First-principles data

Within PBE, In2GaNAs2 (P3m1) is found to have a unit cell volume of 136.8 Å³ and a number of formula units Z of 1.

MnNiTi2O6 (R3) was studied in PBEsol (remark: not the ground state), where its volume of the unit cell (hexagonal axes, 30 atoms) equals 304.5 Å³ and its volume per atom equals 10.15 Å³.